DFT results

## NaPb3PmO5 (Pmma)
DFT (r2SCAN) results
volume of the unit cell (20 atoms): 426.4 Å³
volume per atom: 21.32 Å³

## ScAu<sub>5</sub> (F-43m)
hybrid DFT (HSE06) results
volume of the unit cell: 452.1 Å³
number of atoms in the cell: 24
volume per atom: 18.84 Å³

## Ni2In-type MnPtGa
DFT (r2SCAN) results
volume of the unit cell: 90.36 Å³
number of atoms in the cell: 6
volume per atom: 15.06 Å³

## Fe4S3 (P-1)
r²SCAN+rVV10 results
volume of the unit cell: 242.1 Å³
number of atoms in the cell: 14

## PtCu<sub>5</sub> (P4/mmm)
SG4 results
volume of the unit cell (Z = 1): 72.40 Å³
volume per atom: 12.07 Å³

## RuIrCu (P4/nmm)
MACE-MPA-0 (machine-learned potential) results
volume of the unit cell: 81.12 Å³
number of atoms in the cell: 6
volume per atom: 13.52 Å³

## In<sub>2</sub>O<sub>3</sub> (Pnma)
DFT (r2SCAN) results
volume of the unit cell: 237.2 Å³
number of atoms in the cell: 20

## YScAl<sub>2</sub>N<sub>4</sub> (R-3m)
DFT (PBEsol) results
volume of the unit cell (hexagonal axes, Z = 3): 252.0 Å³
volume per atom: 10.50 Å³